DFT results

## Cm5Nb2O12 (C2/m, No. 12)
r²SCAN results
EFG Vzz (Nb): -6.50 ×10²¹ V/m²
EFG asymmetry parameter η at the Nb site: 0.11
absolute value of the nuclear quadrupole coupling constant of niobium: 50.3 MHz
highest nuclear quadrupole resonance frequency of niobium: 8.38 MHz

## Hf2Co3CuAl2 (P3m1, No. 156)
r²SCAN results
EFG Vzz (Cu): -3.27 ×10²¹ V/m²
EFG asymmetry parameter η at the Cu site: 0.11
absolute value of the nuclear quadrupole coupling constant of copper: 17.4 MHz
highest nuclear quadrupole resonance frequency of copper: 8.71 MHz

## MgFeZn (Imma)
r²SCAN results
EFG Vzz (Mg): -0.71 ×10²¹ V/m²
EFG asymmetry parameter η at the Mg site: 0.98
absolute value of the nuclear quadrupole coupling constant of magnesium: 3.39 MHz
highest nuclear quadrupole resonance frequency of magnesium: 0.901 MHz
EFG Vzz (Fe): -9.49 ×10²¹ V/m²
EFG asymmetry parameter η at the Fe site: 0.01

## NaHgSb (P6_3mc, No. 186)
r2SCAN+rVV10 results
EFG Vzz (Na): 0.27 ×10²¹ V/m²
EFG asymmetry parameter η at the Na site: 0.00
absolute value of the nuclear quadrupole coupling constant of sodium: 0.690 MHz
highest nuclear quadrupole resonance frequency of sodium: 0.345 MHz
EFG Vzz (Sb): -1.59 ×10²¹ V/m²
EFG asymmetry parameter η at the Sb site: 0.00

## YScPd (Pnma, No. 62)
r²SCAN results
EFG Vzz (Y): 2.02 ×10²¹ V/m²
EFG asymmetry parameter η at the Y site: 0.80
EFG Vzz (Sc): 1.29 ×10²¹ V/m²
EFG asymmetry parameter η at the Sc site: 0.47
absolute value of the nuclear quadrupole coupling constant of scandium: 6.87 MHz
highest nuclear quadrupole resonance frequency of scandium: 1.44 MHz

## rhombohedral cesium germanium trichloride (R3m, No. 160)
r2SCAN+rVV10 results
EFG Vzz (Cs): 0.152 ×10²¹ V/m²
EFG asymmetry parameter η at the Cs site: 0.00
absolute value of the nuclear quadrupole coupling constant of cesium: 0.013 MHz
highest nuclear quadrupole resonance frequency of cesium: 0.003 MHz
EFG Vzz (Ge): -5.95 ×10²¹ V/m²
EFG asymmetry parameter η at the Ge site: 0.00

## Al2(PO4)(OH)3 (C2/m, No. 12)
r²SCAN results
EFG Vzz (P): 1.21 ×10²¹ V/m²
EFG asymmetry parameter η at the P site: 0.71

## Fe2AsSe3 (Pm, No. 6)
r²SCAN results
EFG Vzz (As): 23.2 ×10²¹ V/m²
EFG asymmetry parameter η at the As site: 0.49
absolute value of the nuclear quadrupole coupling constant of arsenic: 175 MHz
highest nuclear quadrupole resonance frequency of arsenic: 90.8 MHz

## Ag2S3 (Fdd2)
r2SCAN+rVV10 results
EFG Vzz (Ag): 12.2 ×10²¹ V/m²
EFG asymmetry parameter η at the Ag site: 0.40

## CeAuN (P4/nmm, No. 129)
r²SCAN results
EFG Vzz (N): 0.43 ×10²¹ V/m²
EFG asymmetry parameter η at the N site: 0.00
absolute value of the nuclear quadrupole coupling constant of nitrogen: 0.214 MHz
highest nuclear quadrupole resonance frequency of nitrogen: 0.161 MHz

## Cs2BeHfS4 (Fddd, No. 70)
r2SCAN+rVV10 results
EFG Vzz (Cs): 6.76 ×10²¹ V/m²
EFG asymmetry parameter η at the Cs site: 0.82
absolute value of the nuclear quadrupole coupling constant of cesium: 0.561 MHz
highest nuclear quadrupole resonance frequency of cesium: 0.112 MHz
EFG Vzz (Be): -0.066 ×10²¹ V/m²
EFG asymmetry parameter η at the Be site: 0.02

## AgAlSeS (Cc)
r²SCAN results
EFG Vzz (Ag): 5.43 ×10²¹ V/m²
EFG asymmetry parameter η at the Ag site: 0.13
EFG Vzz (Al): -0.29 ×10²¹ V/m²
EFG asymmetry parameter η at the Al site: 0.70
absolute value of the nuclear quadrupole coupling constant of aluminum: 1.04 MHz
highest nuclear quadrupole resonance frequency of aluminum: 0.288 MHz